DFT results

[DFT (PBE)] W2CrO9 [Cmmm]: unit-cell volume = 321.6 Å³, number of atoms in the cell = 24
[r2SCAN meta-GGA] HfNiSb [F-43m]: unit-cell volume = 223.4 Å³, number of formula units Z = 4, volume per atom = 18.62 Å³